Simulation summary

HSE run on molybdenite (MoS2) (space group P6_3/mmc), F_S–Ta_Mo pair finished: total magnetization for charge state q = 0 = 0 μB, total magnetization for charge state q = -1 = 1 μB
HSE run on zinc-blende SiGe, As_Si–Ga_Si pair, modeled as an ordered alloy (remark: As_Si–Ga_Si(0) can rearrange into a lower defect) finished: total magnetization for charge state q = 0 = 0 μB
HSE run on ZnGaInO4 (space group P2/m), Si_Ga–F_i pair, modeled as an ordered alloy (remark: Si_Ga–F_i can rearrange into a lower defect) finished: total magnetization for charge state q = +1 = 1 μB
HSE run on bixbyite Sc2O3, Si_Sc–V_Sc pair (remark: the host may rearrange around Si_Sc–v_Sc(+1)) finished: total magnetization for charge state q = +1 = 1 μB
HSE run on monoclinic ZrO2 (space group P21/c), La on Zr's site next to Y on Zr's site (remark: the host may rearrange around La_Zr–Y_Zr(+1)) finished: total magnetization for charge state q = +1 = 1 μB
HSE run on quartz (SiO2) (space group P3_221), F_O–V_O pair (remark: F_O–v_O(+3) may not be converged) finished: total magnetization for charge state q = +3 = 0 μB
HSE run on hexagonal La2O3 (space group P-3m1), N_O defect (remark: the host may rearrange around N_O(+5); N_O(+5) may not be converged) finished: total magnetization for charge state q = +5 = 0 μB
HSE run on ZrHfO4 (space group Pc), Mg_Hf–H_i pair, modeled as an ordered alloy (remark: the host may rearrange around Mg_Hf–H_i(+2); a lower state of Mg_Hf–H_i(+2) may be missing) finished: total magnetization for charge state q = +2 = 1 μB
HSE run on diamond cubic Si, Zn_Si–C_i pair (remark: Zn_Si–C_i can rearrange into a lower defect) finished: total magnetization for charge state q = -1 = 1 μB, total magnetization for charge state q = -2 = 0 μB
HSE run on α-BeO, Li_Be–Li_Be pair finished: total magnetization for charge state q = -1 = 1 μB, total magnetization for charge state q = -2 = 0 μB
HSE run on hafnon (HfSiO4), Y_Hf–H_i pair finished: total magnetization for charge state q = +1 = 1 μB, total magnetization for charge state q = 0 = 0 μB, total magnetization for charge state q = -2 = 0 μB
HSE run on B1 MgO, N_O–H_i pair finished: total magnetization for charge state q = +1 = 1 μB, total magnetization for charge state q = 0 = 0 μB, total magnetization for charge state q = -2 = 0 μB